We ran HISS on rhombohedral FeW$_{3}$ (R$\bar{3}$m, rhombohedral) and found that its cell volume (hexagonal axes) is 180.2 Å³, its number of atoms in the cell is 12 and its volume per atom is 15.02 Å³.
When tetragonal NiCeLa$_{2}$O$_{6}$ (P4/mmm, tetragonal) is calculated with r2SCAN+U, the unit cell volume (10 atoms) is 141.7 Å³ and the volume per atom is 14.17 Å³.
When triclinic CuS$_{2}$C$_{2}$N$_{2}$ (P$\bar{1}$, triclinic) is calculated with r2SCAN+rVV10, the unit cell volume is 116.9 Å³ and the number of formula units Z is 1.
We ran DFT-HSE06 on orthorhombic ZrScNO$_{2}$ (Imma, orthorhombic) and found that its unit cell volume is 246.6 Å³, its number of formula units Z is 4 and its volume per atom is 12.33 Å³.
We ran DFT-PBEsol on Y2Cu3RhB4C2 (C222) and found that its volume of the unit cell (24 atoms) is 274.3 Å³ and its volume per atom is 11.43 Å³.
We ran DFT-r2SCAN on crednerite MnCuO$_{2}$ and found that its volume of the conventional unit cell is 91.60 Å³ and its number of formula units Z is 2.
When Ba2Zn2ClF7 (P21/m) is calculated with DFT-HSE06, the unit cell volume (Z = 2) is 386.9 Å³ and the volume per atom is 16.12 Å³.
We ran PET-OMAD-S (machine-learned potential) on CuAsSe4 (I41md) and found that its unit cell volume is 524.4 Å³ and its number of atoms in the cell is 24.
We ran MACE-MPA-0 (machine-learned potential) on tetragonal Ni$_{2}$CuMo (I$\bar{4}$m2, tetragonal) and found that its cell volume is 98.08 Å³, its number of atoms in the cell is 8 and its volume per atom is 12.26 Å³.
We ran DFT-PBEsol on monoclinic TiZrHf$_{2}$N$_{4}$ (C2/m, monoclinic) and found that its conventional cell volume is 176.9 Å³ and its number of atoms in the cell is 16.
When orthorhombic Li$_{2}$RbBrCl$_{2}$ (Immm, orthorhombic) is calculated with DFT-HSE06, the volume of the unit cell (Z = 2) is 298.1 Å³ and the volume per atom is 24.84 Å³.
When tetragonal Al$_{2}$BaGe (P4mm, tetragonal) is calculated with DFT-r2SCAN, the unit-cell volume (4 atoms) is 106.0 Å³.
We ran DFT-r2SCAN on rock-salt LiBr and found that its unit cell volume is 164.6 Å³, its number of formula units Z is 4 and its volume per atom is 20.58 Å³.
We ran rev-vdW-DF2 on Hf3SSeTe4 (P3m1) and found that its volume of the unit cell (Z = 1) is 249.3 Å³.
When triclinic Rh$_{3}$AgAs$_{2}$Se$_{6}$ (P1, triclinic) is calculated with r2SCAN+rVV10, the unit-cell volume is 226.0 Å³ and the number of atoms in the cell is 12.
We ran SevenNet-0 (machine-learned potential) on orthorhombic CoZrSi (Pnma, orthorhombic) and found that its unit cell volume (12 atoms) is 178.6 Å³.